DFT results

r²SCAN gives SrScAlTiO6 in P2_1, #4 a unit cell volume (Z = 2) of 211.6 Å³.

PBE gives DyMnGe in Pnma, #62 a unit cell volume of 231.5 Å³, a number of atoms in the cell of 12 and a volume per atom of 19.29 Å³.

PET-OMat-S+D3(BJ) (machine-learned potential) gives HgBe7S5Se3 in P3m1, #156 a unit cell volume (16 atoms) of 259.1 Å³.

PET-MAD-S 1.6 (machine-learned potential) gives Si2CGe in P3m1, #156 a unit cell volume (4 atoms) of 60.49 Å³.

r²SCAN predicts that RbLiBi2Mo4O16 in C2/c, #15 has a unit cell volume of 1351 Å³ and a number of formula units Z of 4.

MACE-MPA-0 (a learned potential that was trained on PBE), at its own relaxed structure and not DFT's predicts that TbB2 in P6/mmm has a unit cell volume (Z = 1) of 36.18 Å³.

LDA gives ZrTiSi2 in Pmc2_1, #26 a unit cell volume of 125.3 Å³ and a number of atoms in the cell of 8.

r²SCAN gives Gd(TeO3)Br in Pnma, #62 a unit cell volume (Z = 4) of 503.3 Å³.

r²SCAN gives V13Rh3 in Pm-3m a unit cell volume (16 atoms) of 210.7 Å³.

SevenNet-0 (machine-learned potential) gives In3PSb2 in P3m1, #156 a unit cell volume (Z = 1) of 198.7 Å³.

PBEsol gives Na2SiBrI5 in I4mm, #107 a unit cell volume (Z = 2) of 684.7 Å³ and a volume per atom of 38.04 Å³.

r2SCAN+rVV10 predicts that NaRbTe in F-43m, #216 has a unit cell volume of 508.2 Å³ and a number of atoms in the cell of 12.

PET-MAD-S 1.6 (machine-learned potential) gives TiNiAl2 in Pmc2_1, #26 a unit cell volume of 113.7 Å³ and a number of formula units Z of 2.

PBEsol gives OsSi4As4 in P1 a unit cell volume (9 atoms) of 167.9 Å³.

r2SCAN+rVV10 predicts that Pd2HgSb2 in P6_3/mmc, #194 has a unit cell volume of 215.5 Å³ and a number of formula units Z of 2.

PET-OMat-S+D3(BJ) (machine-learned potential) predicts that Li2ZrSO6 in R3, #146 has a unit cell volume (hexagonal axes, Z = 3) of 276.0 Å³.

HSE06 gives tetragonal CuCr2O4 in I4_1/amd, #141 a unit cell volume (Z = 4) of 282.0 Å³.

MACE-MPA-0 (machine-learned potential) gives hcp Zr a unit cell volume (2 atoms) of 46.93 Å³.

PBEsol gives α-Ti in P63/mmc a unit cell volume (2 atoms) of 33.37 Å³.

r²SCAN predicts that LiNbRuIn in F-43m, #216 has a unit cell volume of 253.6 Å³ and a number of atoms in the cell of 16.

PBE gives scheelite-type LuVO4 a unit cell volume (24 atoms) of 275.2 Å³.

PBEsol gives Nowotny–Juza LiZnN a unit cell volume of 114.7 Å³ and a number of atoms in the cell of 12.

r2SCAN+D4 gives La4Se3SAt4 in Cm a unit cell volume of 930.8 Å³ and a number of atoms in the cell of 24.

PBEsol predicts that Au2SnSb in R-3m, #166 has a unit cell volume (hexagonal axes) of 270.5 Å³ and a number of formula units Z of 3.